Calculated properties

crystal & space group & functional & result \\
\hline
Fe2GaPt9 & P4/mmm & DFT (r2SCAN) & unit-cell volume (12 atoms) 177.0 Å³ \\
Ba6F34Mg11 & P-1 & DFT (r2SCAN) & volume of the conventional unit cell (51 atoms) 671.2 Å³; volume per atom 13.16 Å³ \\
OS3Zn4 & P-43m & DFT-PBE & unit-cell volume (Z = 1) 144.0 Å³; volume per atom 18.00 Å³ \\
Al2MgSrZn2 & P-3m1 & DFT (r2SCAN) & unit cell volume 128.0 Å³; number of atoms in the cell 6 \\
CrF6Rb3 & Fm-3m & PET-OMat-S (machine-learned potential) & unit-cell volume 781.2 Å³; number of atoms in the cell 40 \\
CuLuP2 & P4/nmm & DFT-PBEsol & cell volume 123.8 Å³; number of atoms in the cell 8 \\
GaAlP2 & P3m1 & PET-OMAD-S (machine-learned potential) & unit-cell volume (4 atoms) 81.20 Å³; volume per atom 20.30 Å³ \\
silicon monotelluride & C2 & r2SCAN+D3(BJ) & unit cell volume 246.0 Å³; number of formula units Z 4 \\
MgAgAs-type AuHoSn & - & DFT (r2SCAN) & volume of the unit cell (Z = 4) 295.0 Å³ \\
AgAl3 & P63/mmc & r2SCAN+rVV10 & volume of the unit cell (Z = 2) 131.9 Å³; volume per atom 16.49 Å³ \\
SrCoOSe & P63mc & r2SCAN+rVV10 & unit cell volume 157.7 Å³; number of atoms in the cell 8 \\
Nb2Ti4Mo3 & P-3m1 & DFT-PBEsol & cell volume V 143.7 Å³; number of formula units Z 1 \\